First-principles data

CaFe2As2 (I4/mmm, no. 139); DFT (r2SCAN); shear modulus 23.4 GPa; Young's modulus 62.4 GPa; Poisson ratio 0.33; density 5.39 g/cm³; hydrostatic bulk modulus 60.5 GPa; universal anisotropy index 2.2
Ti14W4B4C17 (P-3m1); DFT (r2SCAN); shear modulus 184 GPa; Young's modulus 453 GPa
Zr2TiCl6 (P63/m, no. 176); r2SCAN+U+rVV10; shear modulus 22 GPa; Young's modulus 54 GPa
In2SnTeO8 (Cmmm, no. 65); DFT (r2SCAN); shear modulus 80.0 GPa; Young's modulus 209 GPa; Poisson ratio 0.31; density 6.75 g/cm³; hydrostatic bulk modulus 172 GPa; universal anisotropy index 2.0
Mg7In4 (P-6m2, no. 187); DFT (r2SCAN); shear modulus 23.2 GPa; Young's modulus 59.5 GPa; Poisson ratio 0.28; density 4.06 g/cm³; hydrostatic bulk modulus 44.9 GPa; universal anisotropy index 0.18
Ca2Ag2Al (Immm, no. 71); DFT (r2SCAN); shear modulus 24.0 GPa; Young's modulus 62.4 GPa; Poisson ratio 0.30; density 4.48 g/cm³; hydrostatic bulk modulus 51.2 GPa; universal anisotropy index 0.88
Bi6SnTe10 (R-3m, no. 166); r2SCAN+rVV10; shear modulus 19.4 GPa; Young's modulus 48.2 GPa; Poisson ratio 0.24; density 7.48 g/cm³; hydrostatic bulk modulus 29.2 GPa; universal anisotropy index 1.7
BaLaFe2O5 (P4/mmm); DFT (r2SCAN); shear modulus 73 GPa; Young's modulus 187 GPa
Fe2AlSi (Fm-3m); DFT (r2SCAN); shear modulus 144 GPa; Young's modulus 360 GPa; Poisson ratio 0.25; density 6.48 g/cm³; hydrostatic bulk modulus 241 GPa; universal anisotropy index 0.10
Ba2CaCoNb2F14 (C2/c, no. 15); r2SCAN+U; shear modulus 21 GPa; Young's modulus 57 GPa
Ca2TlIn (Fm-3m); DFT (r2SCAN); shear modulus 22 GPa; Young's modulus 55 GPa
ZrFe4Pt (F-43m); DFT (r2SCAN); shear modulus 82.3 GPa; Young's modulus 213 GPa; Poisson ratio 0.29; density 10.2 g/cm³; hydrostatic bulk modulus 172 GPa; universal anisotropy index 0.09